- MoAgRb2Br6 (R-3m): r2SCAN+U+rVV10 mean atoms-in-molecules (AIM) charge on Rb 0.88 e, mean atoms-in-molecules (AIM) charge on Ag 0.54 e, mean atoms-in-molecules (AIM) charge on Mo 1.52 e, mean atoms-in-molecules (AIM) charge on Br -0.64 e
- C14H14B2N2O12Pt (P-1), external pressure of 1.5 GPa: DSH calculated band-gap energy 5.01 eV
- ReB3(10-10) surface (P-6m2): r2SCAN γ_surf 2.89 J/m²
- Ag3AsF6I2 (C2/m): r2SCAN+rVV10 arsenic electric field gradient (Vzz) -0.73 ×10²¹ V/m², arsenic electric field gradient (EFG) asymmetry parameter 0.89, As NQCC (absolute value) 5.51 MHz, maximum arsenic nuclear quadrupole resonance (NQR) frequency 3.09 MHz, iodine electric field gradient (Vzz) 20.9 ×10²¹ V/m², iodine electric field gradient (EFG) asymmetry parameter 0.16
- cubic Laves phase Rh2Eu: r2SCAN Eu 5d partial density of states at the Fermi level per eV per Eu atom 0.18, Eu 4f partial density of states at the Fermi level per eV per Eu atom 2.43, Rh 4d partial density of states at the Fermi level per eV per Rh atom 1.15
- Zn15Mg2La2 (R-3m): r2SCAN (remark: metallic, and in good metals electrons carry most of the heat) Pugh's ductility index (B/G) 1.46, longitudinal speed of sound 4.75 km s⁻¹, speed of sound (transverse waves) 2.84 km s⁻¹, mean sound speed 3.14 km s⁻¹, TD 365 K, minimum lattice thermal conductivity κ_min 0.88 W/m-K
- matlockite-type BiOBr: r2SCAN+rVV10 effective mass of electrons 0.36 m0
- HgCdGeS4 (Pc), (110) surface: HSE06, as a correction to r2SCAN+rVV10 surface ionisation energy (IE) of the most stable crystal face calculated with HSE06 6.76 eV, surface HSE06 electron affinity 4.08 eV